DFT results

crystal & space group & functional & relative volume change on filling with potassium [%] & average K intercalation voltage [V] & mean binding energy of potassium in the interstices [eV atom⁻¹] & energy above competing phases after full K insertion [meV/atom] & abs(ΔV) per K atom added [Å^3] \\
\hline
CrTiF₆ & I4/mmm, no. 139 & r2SCAN+U & 10.7 & 2.82 & 2.82 & 33 & 13.3 \\